Computed values

Compound, Space group, Functional, ΔE_hull [meV per atom], Cohesive energy Ec [eV per atom], DOS(EF) [per eV per atom], Sommerfeld constant without mass enhancement [mJ/(mol K²)], Mass per unit volume [g/cm^3], Formation energy E_f calculated with spin–orbit coupling (SOC) [eV per atom], measured
orthorhombic Au₂Al, "Cmc2₁, orthorhombic", r2SCAN meta-GGA, 4, 3.80, 0.18, 1.23, 13.88, -0.338, Au2Al (phase not stated): formation enthalpy = -25 kcal/mol (298 K)
CeThPt6, P4/mmm, r2SCAN meta-GGA, 3, 6.58, 0.63, 12.00, 17.45, -1.037, -